Computed values

r2SCAN gives GeTa2O6 [Cc] a mass-specific heat capacity at 300 K of 0.326 kJ/(kg K). r2SCAN gives ZnGeN2 [No. 122] a mass-specific heat capacity at 300 K of 0.429 kJ/(kg K). r2SCAN predicts that Be2SnGeAs4 [No. 82] has a mass-specific heat capacity at 300 K of 0.341 kJ/(kg K).